First-principles data

We ran HSE06 on FeCo₂NiN [P4/mmm, tetragonal] and found that its softest optical mode frequency at q = 0 (negative if unstable) is 117.5 cm^-1.

When stannite CuZn₂GaSe₄ (600 K) is calculated with r²SCAN, the median free path of the heat carriers is 64 nm, the κ-weighted median phonon speed is 2.3 km/s and the κ-weighted median phonon relaxation time is 26 ps.

We ran r²SCAN on K₂(BF₄)F₂ [Cm, monoclinic] and found that its energy above the convex hull is 41 meV/atom, its E_coh is 4.27 eV atom⁻¹ and its mass density is 2.57 g/cm3.

We ran r²SCAN on Y₃NiPt₂In₃ [P6̄2m, hexagonal] and found that its plasma frequency ωp is 3.92 eV, its rms band velocity at the Fermi level is 3.81 ×10⁵ m/s, its ρλ is 14.8 ×10⁻¹⁶ Ω m², its minimum unscreened plasma frequency is 3.05 eV, its ħω_p (max) is 5.24 eV and its ρλ product along the best axis is 9.36 ×10⁻¹⁶ Ω m².

We ran r²SCAN on BaAl(BO₃)F₂ [P6̄2c, hexagonal] (remark: signs depend on the cell's orientation) and found that its purely electronic Pockels coefficient r11 is -0.55 pm/V.

When the I_Te defect in Pd₂BiTe₃ [P3̄m1, trigonal] (1 of 18 replaced) is calculated with r²SCAN+SOC (remark: doubtful: it includes the strain energy of another functional's geometry), the substitution energy E_sub is 0.21 eV.

We ran r²SCAN on Li2Sr3Zn2P4 [P-3m1] and found that its mn* parallel to the (001) plane is 0.14 m_e and its me* along c is 4.7 m_e.

When AlB4N5 [I-4] (+1.5% biaxial strain in the (001) plane) is calculated with r²SCAN, the softest optical mode frequency at q = 0 (negative if unstable) is 463.9 cm^-1, the average lattice thermal conductivity at 300 K is 141.9 W/m·K, the basal-plane (⊥ c) lattice thermal conductivity at T = 300 K is 140.3 W/m·K, the c-axis lattice thermal conductivity at 300 K is 145.2 W/m·K and the Tr(κL)/3 at 300 K with zero isotopic mass variance is 154.1 W/m·K.

When the Hᵢ defect in ordered Cd₀.₈Zn₀.₂Se [R3m, rhombohedral] (at the allowed chemical potentials that minimize its formation energy) is calculated with r²SCAN+rVV10 with HSE06 band edges, the ΔHf (EF = E_VBM + Eg/2) is 1.54 eV.

We ran PBEsol on Sc₅PdSn₄ [P4/mmm, tetragonal] and found that its cell volume per atom is 21.1 Å³ per atom.

When CaTa₂O₆ [P4₂/mnm, tetragonal] is calculated with r²SCAN, the average Bader volume per Ca atom is 11.3 Å³, the average Bader volume per Ta atom is 9.2 Å³ and the average Bader volume per O atom is 13.9 Å³.

We ran r²SCAN on Nb₂AuSn [I4/mmm, tetragonal] and found that its avg. Im ε_inter for λ from 800 to 2500 nm is 33.

When Ti₅Si₂Sb₂ [Cmce, orthorhombic] is calculated with r²SCAN, the silicon electric field gradient (Vzz) is 1.84 ×10²¹ V/m², the asymmetry parameter η of the Si EFG tensor is 0.33, the antimony electric field gradient (Vzz) is 8.96 ×10²¹ V/m², the asymmetry parameter η of the Sb EFG tensor is 0.71, the abs(CQ) for Sb is 118 MHz and the max. NQR freq. (Sb) is 32.7 MHz.

When Rb₂PaWO₆ [Fm3̄m, cubic] is calculated with r²SCAN, the site-resolved magnetic moment (Pa) is 0.18 Bohr magnetons and the site-resolved magnetic moment (W) is 0.36 Bohr magnetons.

We ran r²SCAN on Sm₄MgRh [F4̄3m, cubic] and found that its number of interstitial electrons per formula unit is 0.10.

We ran rVV10 on C₁₀H₈As₃O₆Ta [C2, monoclinic] (remark: doubtful) and found that its harmonic mean of the directional hole effective masses is 5.933 m_e.